VTiO4 in I4_1md
functional: r²SCAN+U
remark: the magnetic order is undecided
total spin moment per formula unit: 1.00 μB

Nb3ZrS6 in P6_322
functional: r2SCAN meta-GGA
total spin moment per formula unit: 1.0 μB

Ge4Te3Se in R3m
functional: HSEsol
total spin moment per formula unit: 0.00 μB

Co4PtPdFe4Mn2 in C2/m
functional: r2SCAN meta-GGA
remark: another spin order may be lower
total spin moment per formula unit: 28.38 μB

Rh5La7 in C2/m
functional: r2SCAN meta-GGA
total spin moment per formula unit: 0.00 μB

GaO in C2/m
functional: r2SCAN meta-GGA
total spin moment per formula unit: 0.00 μB

CrCa3N3 in Cmcm
functional: DFT (PBE)
total spin moment per formula unit: 0.00 μB

Sn2VSe6 in C2/m
functional: rev-vdW-DF2
remark: another spin order may be lower
total spin moment per formula unit: 0.69 μB

Sc3LaO6 in P2_12_12_1
functional: r2SCAN meta-GGA
total spin moment per formula unit: 0.00 μB

Rh2MnTa in P4/mmm
functional: TASK
remark: another spin order may be lower
total spin moment per formula unit: 3.65 μB

SnNiLa2O6 in P2_1/c
functional: r²SCAN+U
total spin moment per formula unit: 0.00 μB

Fe5Co3 in I4/mmm
functional: HSE06 hybrid DFT
total spin moment per formula unit: 20.43 μB

MoTaS4 in Pm
functional: r²SCAN+rVV10
total spin moment per formula unit: 0.00 μB

OsB in P63/mmc
functional: r2SCAN meta-GGA
total spin moment per formula unit: 0.00 μB

UCu4Tl3Se6 in P2_1/c
functional: r2SCAN meta-GGA
total spin moment per formula unit: 0.00 μB

Zr3Cu3C in Fd-3m
functional: r2SCAN meta-GGA
total spin moment per formula unit: 0.00 μB

Sn5O10P2 in P-1
functional: r2SCAN meta-GGA
total spin moment per formula unit: 0.00 μB

CrTiSe2 in P-31m
functional: N12
remark: another spin order may be lower
total spin moment per formula unit: 1.60 μB

Sn14RhMg8BiO40 in P1
functional: HSE06 hybrid DFT
total spin moment per formula unit: 0.00 μB

Pd13Co2Zr5 in P4/m
functional: r2SCAN meta-GGA
total spin moment per formula unit: 0.96 μB

CrTlGeSe3 in P2_1/m
functional: r²SCAN+rVV10
total spin moment per formula unit: 3.0 μB

ZnAg2Sb in P4/nmm
functional: r²SCAN+rVV10
total spin moment per formula unit: 0.00 μB

AlGaIr4Co2 in P4/mmm
functional: HSE06 hybrid DFT
remark: another spin order may be lower
total spin moment per formula unit: 4.63 μB

Hg3ScTh6 in P6_3mc
functional: r2SCAN meta-GGA
total spin moment per formula unit: 0.00 μB